{"formula": "Sr2IrNbO6", "sg": "C2/m", "case": "electrons", "xc": "HSE06 + SOC", "maximum PF/τ at 300 K [×10¹⁰ W/(m K² s)]": 22, "maximum PF/τ at 600 K [×10¹⁰ W/(m K² s)]": 42, "maximum PF/τ at 900 K [×10¹⁰ W/(m K² s)]": 54}
{"formula": "2H-SiC", "sg": "P63mc", "case": "electrons", "xc": "HSE06 + SOC", "maximum PF/τ at 900 K with a Seebeck coefficient of at least 100 μV/K in magnitude [×10¹⁰ W/(m K² s)]": 28}
{"formula": "rhombohedral boron monosulfide", "case": "CB electrons", "xc": "r2SCAN + SOC", "maximum PF/τ at 300 K [×10¹⁰ W/(m K² s)]": 56, "maximum PF/τ at 600 K [×10¹⁰ W/(m K² s)]": 120, "maximum PF/τ at 900 K [×10¹⁰ W/(m K² s)]": 190}
{"formula": "spodiosite-type Ca2(PO4)Cl", "case": "p-type conduction", "xc": "r2SCAN + SOC", "maximum PF/τ at 300 K [×10¹⁰ W/(m K² s)]": 14, "maximum PF/τ at 600 K [×10¹⁰ W/(m K² s)]": 25, "maximum PF/τ at 900 K [×10¹⁰ W/(m K² s)]": 29}
{"formula": "AgIn3P2Te2", "sg": "P-4m2", "case": "holes", "xc": "r2SCAN + SOC", "remark": "The undoped crystal's own electrons and holes change the coefficient by 10 μV/K or more up to 10¹⁹ per cm³ at 600 K and up to 10²⁰ at 900 K, and the second set's often at heavier doping and lower temperature too. Those values, of which some even have their sign reversed, hang on the gap, and on giving electrons and holes the same relaxation time. r2SCAN usually makes a gap too narrow. HSE06 gives these bands a gap of 0.60 eV", "maximum PF/τ at 300 K [×10¹⁰ W/(m K² s)]": 28, "maximum PF/τ at 600 K [×10¹⁰ W/(m K² s)]": 49, "maximum PF/τ at 900 K [×10¹⁰ W/(m K² s)]": 62}
{"formula": "BaGa2Te4", "sg": "Cccm", "case": "electrons", "xc": "HSE06 + SOC", "maximum PF/τ at 300 K [×10¹⁰ W/(m K² s)]": 2.1, "maximum PF/τ at 600 K [×10¹⁰ W/(m K² s)]": 5.5, "maximum PF/τ at 900 K [×10¹⁰ W/(m K² s)]": 10}
{"formula": "ordered Hf0.25Zr0.75O2", "sg": "I-42m, tetragonal", "case": "CB electrons", "xc": "r2SCAN + SOC", "maximum PF/τ at 300 K [×10¹⁰ W/(m K² s)]": 7.2, "maximum PF/τ at 600 K [×10¹⁰ W/(m K² s)]": 26, "maximum PF/τ at 900 K [×10¹⁰ W/(m K² s)]": 43}
{"formula": "monoclinic Sr2ScSbO6", "case": "CB electrons", "xc": "HSE06 + SOC", "maximum PF/τ at 300 K [×10¹⁰ W/(m K² s)]": 9.2, "maximum PF/τ at 600 K [×10¹⁰ W/(m K² s)]": 29, "maximum PF/τ at 900 K [×10¹⁰ W/(m K² s)]": 51}